First-principles data

According to LDA, monoclinic SnMgGe2Sb4 in Cm has a conventional cell volume (Z = 2) of 399.3 Å³. According to vdW-DF-cx, antiperovskite Sr3PbO in Pm-3m has a conventional cell volume of 135.0 Å³ and a number of atoms in the cell of 5.